compound  space group  theory  result
O  Cmme  HSE06+D3  calculated band gap 2.06 eV
Os(0001) on TiSi(001)  -  r2SCAN+rVV10  work of separation 4.36 J/m²; shortest distance across 2.35 Å; contact potential 1.42 eV
C14H18Cl2N2O2Pd  P21/c  r2SCAN+rVV10  hole mass (along a) 2.5 m_e; hole mass (along b) 13 m_e
HfZrAsP  R3m  PET-OMat-S (machine-learned potential)  lowest optical phonon at the zone centre (negative if imaginary) 136.7 cm⁻¹